DFT results

1. Np3O4Se4Th (I4mm, no. 107): PBEsol conventional cell volume (Z = 2) 414.1 Å³, volume per atom 17.25 Å³
2. Cl13Cs3Hf2Li2 (C2, no. 5): r2SCAN+rVV10 conventional cell volume 1114 Å³, number of formula units Z 2
3. CaGa3H3Sn3Sr2 (R3, no. 146): PET-OMat-S+D3(BJ) (machine-learned potential) conventional cell volume (hexagonal axes, Z = 3) 749.0 Å³
4. CoRuSi3 (P-4c2, no. 116): r2SCAN conventional cell volume 259.2 Å³, number of formula units Z 4, volume per atom 12.96 Å³
5. Co5NiPt4 (Pmmm, no. 47): LDA conventional cell volume 121.1 Å³, number of atoms in the cell 10, volume per atom 12.11 Å³
6. AgCuZr4 (P4/mmm, no. 123): EAM (force field) (remark: doubtful: it relaxed to a cell whose proportions differ from the given one's by over 8%) conventional cell volume 119.5 Å³, number of formula units Z 1
7. InBi3Se2Te4 (Imm2): r2SCAN conventional cell volume (Z = 2) 628.0 Å³
8. Ni4PaPt (F-43m, no. 216): r2SCAN conventional cell volume 325.2 Å³, number of atoms in the cell 24, volume per atom 13.55 Å³
9. Al2Br2SSe (P-1, no. 2): r2SCAN+D3(BJ) conventional cell volume (Z = 2) 326.7 Å³
10. BrIIn2Se2 (Cm, no. 8): LDA (remark: doubtful: it relaxed to a cell whose proportions differ from the given one's by over 8%) conventional cell volume (12 atoms) 371.2 Å³, volume per atom 30.94 Å³
11. CaPb4Pd (Cmcm, no. 63): PBEsol conventional cell volume 646.1 Å³, number of formula units Z 4, volume per atom 26.92 Å³
12. H6I2N2Ni (C2/m, no. 12): r2SCAN+rVV10 conventional cell volume 296.6 Å³, number of atoms in the cell 22, volume per atom 13.48 Å³
13. SSbSe (C2/m, no. 12): PBE+D3(BJ) conventional cell volume (24 atoms) 577.4 Å³
14. Al3BaCu6Sr2 (P-3m1, no. 164): PBEsol conventional cell volume 254.0 Å³, number of atoms in the cell 12, volume per atom 21.17 Å³
15. AuInO (Cmme, no. 67): MACE-MPA-0 (machine-learned potential) conventional cell volume (12 atoms) 258.8 Å³
16. Al2AsP3Sb2 (P3m1, no. 156): PBEsol conventional cell volume (8 atoms) 199.8 Å³